Computed values

rhombohedral CuCo₃NiTa (space group R3m) by DFT-PBEsol → unit cell volume (hexagonal axes, 18 atoms) 209.3 Å³
rhombohedral Zn₃CuRbS₄ (space group R3m) by HSEsol → unit cell volume (hexagonal axes) 545.9 Å³, number of formula units Z 3, volume per atom 20.22 Å³
tetragonal CoFe₂ (space group P4/mmm) by DFT (r2SCAN) → unit cell volume (6 atoms) 68.88 Å³, volume per atom 11.48 Å³
tetragonal InPt₂Mg (space group P4/mmm) by DFT-PBEsol → unit cell volume 65.90 Å³, number of atoms in the cell 4
orthorhombic Cu₂W₂NbTa₃ (space group Pmm2) by HSE12s → unit cell volume (8 atoms) 128.1 Å³, volume per atom 16.01 Å³
rhombohedral NbBiLiKO₆ (space group R3) by MACE-MPA-0 (machine-learned potential) → unit cell volume (hexagonal axes) 415.4 Å³, number of atoms in the cell 30
Ga2AlB2N5 (space group R3m) by DFT (r2SCAN) → unit cell volume (hexagonal axes, Z = 3) 270.9 Å³, volume per atom 9.031 Å³
trigonal Pt₃SnZrSe₁₀ (space group P3m1) by HSE06+D3(BJ) → unit cell volume 316.7 Å³, number of atoms in the cell 15, volume per atom 21.12 Å³
monoclinic AgCuY₂Se₄ (space group Pm) by DFT (r2SCAN) → unit cell volume (8 atoms) 197.4 Å³, volume per atom 24.67 Å³
rhombohedral AlScO₃ (space group R32) by DFT-PBEsol → unit cell volume (hexagonal axes, 30 atoms) 302.6 Å³, volume per atom 10.09 Å³
orthorhombic Ge₂CO₆ (space group C222) by MACE-MPA-0+D3(BJ) (machine-learned potential) → unit cell volume (Z = 2) 238.0 Å³
alpha-quartz GeO₂ by PET-OMat-S (machine-learned potential) → unit cell volume (9 atoms) 129.5 Å³